Calculated properties

When a nanosheet of Sb₆Se₄Te₅ (C2/m, no. 12) (1 layer) is calculated with MACE-MPA-0+D3(BJ) (machine-learned potential), the cleavage energy is 0.4 J/m2.
We ran r²SCAN on Sc₄Mg₃ (I4/mmm, no. 139) and found that its states at the Fermi level per eV per atom of its element (Sc 3d) is 0.65.
When HfZrSn2As2 (P4mm) is calculated with r²SCAN, the phonon-limited resistivity at 300 K is 30 μΩ cm.
We ran r2SCAN+U on MnVO₄ (Cmcm, no. 63) and found that its energy above hull is 19 meV/atom and its density is 3.92 g/cm³.